Simulation summary

CoIrGeSi [P2_1], (100)-oriented surface, t_film = 14.1 Å
functional: revPBE
work function: 4.53 eV

CsCl-type RhMg, (110)-oriented surface
functional: r²SCAN
work function: 4.33 eV

IrY [Cmcm], (111)-oriented surface
functional: r2SCAN+rVV10
work function: 4.03 eV

FeAsS [P2_1/c], (010)-oriented surface, t_film = 8.4 Å
functional: GGA-PBE
remark: doubtful
work function: 4.73 eV

IrTiSi2 [P2_1/m], (010)-oriented surface, t_film = 4.0 Å
functional: GGA-PBE
work function: 4.98 eV

orthorhombic RuB2, (100)-oriented surface, t_film = 8.6 Å
functional: optB88-vdW
work function: 5.25 eV

PtGe2 [Pnnm], (110)-oriented surface
functional: r²SCAN
work function: 4.44 eV

B2 ZnTi, (210)-oriented surface
functional: r²SCAN
work function: 4.08 eV

Cd2Th [P6/mmm], (11-20)-oriented surface, t_film = 12.6 Å
functional: GGA-PBEsol
work function: 4.00 eV

orthorhombic SnAg3, (100)-oriented surface
functional: r²SCAN
work function: 4.26 eV

Ga3Tc2Zr3B [P6_3/mcm], (10-10)-oriented surface
functional: r²SCAN
work function: 4.75 eV

PbMo6S8 [R-3], (01-12) surface
functional: r²SCAN
work function: 5.29 eV

NiAs-type CrSb [P63/mmc], (10-10) surface, 3.4 Å film
functional: GGA-PBEsol
work function: 4.79 eV

Sn7La3 [Cmmm], (100)-oriented surface, t_film = 6.8 Å
functional: LDA
work function: 3.95 eV

Cu2SrSb2 [P4/nmm], (100)-oriented surface, t_film = 4.5 Å
functional: GGA-PBEsol
work function: 3.89 eV

half-Heusler MgNiSb [F-43m], (110) surface, no spin
functional: r²SCAN
work function: 4.26 eV